{"compound": "SrMn(SeO4)2", "space_group": "R-3", "system": "(10-14) surface, ending in O over O and O, from the bulk band edges", "method": "r²SCAN+U", "surface electron affinity [eV]": 4.37}